tetragonal ThOS(001) covered by cubic ZnSe<sub>2</sub>(100)
functional: r²SCAN+rVV10
work of separation: 0.384 J/m²
minimum atom–atom distance between film and substrate: 2.40 Å
interface dipole: -0.0407 eV

cubic BaS(100) covered by hexagonal InGaO<sub>3</sub>(10-12)
functional: r²SCAN+rVV10
work of separation: 0.765 J/m²
minimum atom–atom distance between film and substrate: 2.47 Å
interface dipole: 1.27 eV